Simulation summary

| Formula | Space group | System | Method | Au quadrupole splitting [mm/s] |
|---|---|---|---|---|
| cubic InZnAu | F-43m | 197Au Mössbauer spectrum | r2SCAN | 0.00 |
| cubic ZnAuPdHf | F-43m | 197Au Mössbauer spectrum | r2SCAN | 0.00 |